Computed values

Task: estimate the r2SCAN+rVV10 result for CsAsF<sub>6</sub> (cesium hexafluoroarsenate) (space group R-3).
Answer: ρ 4.16 g/cm3, E<sub>compound</sub> − E<sub>competing</sub> phases -294 meV atom⁻¹ and E<sub>coh</sub> per atom 3.85 eV per atom

Q: What does r2SCAN+U give for Ag3Co2F7 (space group C2)?
A: The ρ is 5.94 g/cm3 and the E<sub>compound</sub> − E<sub>competing</sub> phases is 43 meV atom⁻¹.

Task: estimate the r2SCAN result for Na<sub>3</sub>BO<sub>3</sub> (sodium orthoborate) (space group Pmmn).
Answer: ρ 2.53 g/cm3, E<sub>compound</sub> − E<sub>competing</sub> phases 35 meV atom⁻¹ and E<sub>coh</sub> per atom 4.67 eV per atom

Q: What does r2SCAN give for AlRu<sub>2</sub>Y<sub>2</sub> (space group P4/mbm)?
A: The ρ is 6.80 g/cm3, the E<sub>compound</sub> − E<sub>competing</sub> phases is 49 meV atom⁻¹, the E<sub>coh</sub> per atom is 5.34 eV per atom and the density of states at the Fermi energy is 0.43 per eV per atom.

Task: estimate the r2SCAN result for MnCN<sub>2</sub> (manganese carbodiimide) (space group Pnnm).
Answer: ρ 3.60 g/cm3, E<sub>compound</sub> − E<sub>competing</sub> phases 56 meV atom⁻¹ and E<sub>coh</sub> per atom 5.36 eV per atom

Q: What does r2SCAN+rVV10 give for C<sub>3</sub>N<sub>4</sub> (carbon nitride) (space group P1)?
A: The ρ is 2.11 g/cm3, the E<sub>compound</sub> − E<sub>competing</sub> phases is 264 meV atom⁻¹ and the E<sub>coh</sub> per atom is 5.81 eV per atom.
Experimentally, C3N4 (cubic (c-C3N4), primitive) has a density of 2.62 g/cm³ (X-ray density, recovered to ambient, X-ray diffraction).

Task: estimate the r2SCAN+U result for NiAs-type MnO (space group P63/mmc).
Answer: ρ 5.34 g/cm3 and E<sub>compound</sub> − E<sub>competing</sub> phases 106 meV atom⁻¹
As measured, MnO (Fm-3m) has a density of 5.46 g/cm³ (298 K).

Q: What does r2SCAN give for LiClO<sub>3</sub> (lithium chlorate) (space group Pmn2<sub>1</sub>)?
A: The ρ is 2.36 g/cm3, the E<sub>compound</sub> − E<sub>competing</sub> phases is 142 meV atom⁻¹ and the E<sub>coh</sub> per atom is 2.98 eV per atom.
Experiment gives LiClO3 (phase not stated) a density of 2.631 g/cm³ (293 K).

Task: estimate the r2SCAN result for NaCu2P2 (space group I4/mmm).
Answer: ρ 4.73 g/cm3, E<sub>coh</sub> per atom 3.50 eV per atom and density of states at the Fermi energy 0.207 per eV per atom

Task: estimate the r2SCAN result for Ag2HgSnSe4 (space group Pmn21).
Answer: ρ 6.27 g/cm3, E<sub>compound</sub> − E<sub>competing</sub> phases -10 meV atom⁻¹, E<sub>coh</sub> per atom 2.74 eV per atom and density of states at the Fermi energy 0.004 per eV per atom
When Ag2HgSnSe4 (Pmn21) is measured, the density is 6.523 g/cm³ (orthorhombic, calculated from X-ray data).

Q: What does r2SCAN+rVV10 give for SbBr<sub>3</sub> (antimony tribromide) (space group R-3c)?
A: The ρ is 4.70 g/cm3, the E<sub>compound</sub> − E<sub>competing</sub> phases is 54 meV atom⁻¹ and the E<sub>coh</sub> per atom is 2.42 eV per atom.
In the lab, SbBr3 (phase not stated) shows a density of 4.35 g/cm³ (298 K) and a cohesive energy of 2.25 eV per atom (heats of formation).

Task: estimate the r2SCAN result for Ti36Al20N21 (space group P-3m1).
Answer: ρ 4.33 g/cm3, E<sub>compound</sub> − E<sub>competing</sub> phases 25 meV atom⁻¹, E<sub>coh</sub> per atom 5.74 eV per atom and density of states at the Fermi energy 0.37 per eV per atom

Task: estimate the r2SCAN+U result for CrGaO<sub>6</sub>Sb (space group P4<sub>2</sub>nm).
Answer: ρ 6.07 g/cm3 and E<sub>compound</sub> − E<sub>competing</sub> phases 27 meV atom⁻¹

Task: estimate the r2SCAN result for ordered AgBr<sub>0.5</sub>Cl<sub>0.5</sub> (space group P4/mmm).
Answer: ρ 6.03 g/cm3, E<sub>compound</sub> − E<sub>competing</sub> phases 6 meV atom⁻¹ and E<sub>coh</sub> per atom 2.63 eV per atom

Q: What does PBEsol give for AsRb<sub>3</sub>Se<sub>4</sub> (space group R3c)?
A: The ρ is 3.95 g/cm3.

Q: What does r2SCAN+rVV10 give for Ba<sub>3</sub>Nb<sub>8</sub>O<sub>13</sub> (space group I4/mmm)?
A: The ρ is 6.86 g/cm3, the E<sub>compound</sub> − E<sub>competing</sub> phases is 42 meV atom⁻¹, the E<sub>coh</sub> per atom is 6.82 eV per atom and the density of states at the Fermi energy is 0.21 per eV per atom.